First-principles data

Crystal  Symmetry  Theory  Result
orthorhombic CuGd₂RbSe₄  Cmcm  r²SCAN  cell volume V 862.1 Å³; number of formula units Z 4
orthorhombic Cd₄TeSe₃  Pmm2  r2SCAN+rVV10  cell volume 238.7 Å³; number of formula units Z 1
orthorhombic Ga₃InPAs₃  Amm2  SevenNet-0 (machine-learned potential)  unit cell volume (16 atoms) 389.6 Å³; volume per atom 24.35 Å³
rhombohedral SrNa₂GeS₄  R3c  PBE  unit cell volume (hexagonal axes, 144 atoms) 3470 Å³
tetragonal Ir₂TiY  P4/mmm  r²SCAN  volume of the conventional unit cell (4 atoms) 69.01 Å³; volume per atom 17.25 Å³
MgHfPdAu  F-43m  r²SCAN  volume of the conventional unit cell (16 atoms) 282.9 Å³; volume per atom 17.68 Å³
Si4GeSn3  P3m1  PET-MAD-S 1.6 (machine-learned potential)  cell volume V (8 atoms) 206.8 Å³
Cs3InSn4  Cmcm  r²SCAN  conventional cell volume 1573 Å³; number of formula units Z 4
monoclinic Al₂Ga₂PSb₃  Cm  PET-OMAD-S (machine-learned potential)  unit-cell volume 426.0 Å³; number of atoms in the cell 16
orthorhombic CrSrN₂  Cmce  r²SCAN  unit cell volume 466.9 Å³; number of formula units Z 8
orthorhombic GaNb₅  Cmmm  PET-OMAD-S (machine-learned potential)  unit-cell volume 204.9 Å³; number of atoms in the cell 12
orthorhombic AgPdSr  Imma  GAM  volume of the conventional unit cell (Z = 4) 293.5 Å³
SnSrTi2O6  Amm2  MACE-MPA-0 (machine-learned potential)  cell volume V 255.8 Å³; number of formula units Z 2
RuO2  P42/mnm  r²SCAN  unit cell volume 62.56 Å³; number of atoms in the cell 6
hexagonal BeNaAs  P6̄m2  HSE06  unit cell volume 57.30 Å³; number of formula units Z 1; volume per atom 19.10 Å³
α′-InAg₃  Pm3̄m  SevenNet-0 (machine-learned potential)  unit cell volume 76.13 Å³; number of formula units Z 1
cubic Cu₄HF₃  Pm3̄m  r²SCAN  unit-cell volume (8 atoms) 85.72 Å³
Sn2PtS4Se2  Cm  HSE06+D3  cell volume V (Z = 2) 413.8 Å³
ZnPb3S3Se  Amm2  PBEsol  cell volume V (Z = 2) 383.6 Å³
pyrochlore Hf₂Gd₂O₇  -  r²SCAN  unit cell volume (88 atoms) 1170 Å³
alpha-Bi₂Mg₃  -  r2SCAN+rVV10  cell volume V 137.9 Å³; number of atoms in the cell 5
rhombohedral BiY₂Te  R3̄m  r²SCAN  volume of the conventional unit cell (hexagonal axes, 12 atoms) 365.8 Å³
Ba3PbTi4O12  I4mm  MACE-MPA-0 (machine-learned potential)  unit cell volume 541.4 Å³; number of atoms in the cell 40; volume per atom 13.54 Å³
orthorhombic RuAgF₇  Imma  r2SCAN+rVV10  conventional cell volume 551.2 Å³; number of atoms in the cell 36